Computed values

1. SrMg30FeO32 (space group P4/mmm): r²SCAN+U convex hull distance ΔE_hull 49 meV/atom, crystallographic density Dx 3.74 g/cm3
2. K2CuBr2Cl2 (space group Cmmm): r²SCAN+rVV10 convex hull distance ΔE_hull 17 meV/atom, energy of cohesion 3.13 eV/atom, crystallographic density Dx 2.94 g/cm3